DFT results

| Compound | Space group | Functional | Result |
|---|---|---|---|
| Sc3AsSe2 | #12 | HSE03 | cell volume V 243.6 Å³; number of formula units Z 2 |
| crednerite (CuMnO2) | - | r2SCAN+U | volume of the unit cell (Z = 2) 92.64 Å³ |
| Mg2ZnSe2Te | #119 | hybrid DFT (HSE06) | unit-cell volume (Z = 2) 328.9 Å³ |
| TiNi2Al | #139 | DFT-PBEsol | cell volume (Z = 2) 98.98 Å³; volume per atom 12.37 Å³ |
| ZnSnN2 | #216 | DFT-PBE | unit cell volume 902.1 Å³; number of atoms in the cell 64 |
| RhTe | #166 | DFT (r2SCAN) | volume of the conventional unit cell (hexagonal axes, 12 atoms) 268.3 Å³; volume per atom 22.36 Å³ |
| Mg | #166 | DFT-PBE | conventional cell volume (hexagonal axes, 9 atoms) 206.3 Å³; volume per atom 22.92 Å³ |
| Ni2Ir | #71 | DFT (r2SCAN) | unit cell volume (Z = 2) 71.94 Å³ |
| Na2O | #136 | DFT-PBEsol | unit cell volume 99.23 Å³; number of formula units Z 2 |
| La2AgIn3 | #156 | SCAN+rVV10 | unit cell volume 163.0 Å³; number of atoms in the cell 6; volume per atom 27.17 Å³ |
| Ba2ZnGe3 | #69 | DFT (r2SCAN) | unit cell volume 1316 Å³; number of formula units Z 8 |
| BeAu2GeO4 | #82 | r2SCAN+D3(BJ)-ATM | unit cell volume (Z = 2) 190.6 Å³ |
| FeTa2O6 | C2/m | hybrid DFT (HSE06) | volume of the unit cell 224.1 Å³; number of formula units Z 2 |
| V5Ga | #65 | r2SCAN+rVV10 | unit-cell volume 159.5 Å³; number of atoms in the cell 12; volume per atom 13.29 Å³ |
| HfZrN2 | #141 | DFT (r2SCAN) | unit-cell volume 189.2 Å³; number of formula units Z 4 |
| HfTiV2O8 | #71 | SevenNet-l3i5 (machine-learned potential) | conventional cell volume 263.6 Å³; number of atoms in the cell 24 |
| Cd5ZnS6 | P3m1 | DFT-PBEsol | unit cell volume (12 atoms) 285.0 Å³ |
| Na7CuTe2O10 | #2 | DFT (r2SCAN) | volume of the conventional unit cell 244.6 Å³; number of formula units Z 1 |
| MgCdSi2Sb3As | #1 | PET-OMAD-S (machine-learned potential) | unit cell volume 224.5 Å³; number of atoms in the cell 8 |
| Hf7ZrO16 | #2 | DFT (r2SCAN) | unit cell volume 555.4 Å³; number of formula units Z 2; volume per atom 11.57 Å³ |
| MgTe2 | #58 | DFT (LDA) | conventional cell volume (Z = 2) 172.2 Å³ |
| Nd2NCl3 | #60 | DFT (r2SCAN) | unit-cell volume 581.5 Å³; number of atoms in the cell 24 |
| KLa2AlSe5 | I4/mcm | r2SCANh | unit cell volume (36 atoms) 992.9 Å³ |
| CaCe(AsO4)2 | I-4m2 | DFT (r2SCAN) | unit cell volume 324.5 Å³; number of formula units Z 2; volume per atom 13.52 Å³ |